Computed values

Within r2SCAN, Sr2PtAuN (P4/mmm) is found to have an E_hull of 33 meV/atom, an E_coh per atom of 4.29 eV per atom, a Fermi-level density of states of 0.37 per eV per atom, a bare Sommerfeld coefficient of 4.30 mJ/(mol K²), a calculated density of 8.67 g cm⁻³ and a formation energy with SOC of -0.779 eV per atom.